Simulation summary

## (13-1) TeO3 surface in C2, #5
r²SCAN results
remark: may be polar
surface formation energy: 0.61 J/m²

## (001) NiMoWP3 surface in C2/m, #12, NM calculation
r²SCAN results
remark: perhaps lowered by a distortion
surface formation energy: 1.71 J/m²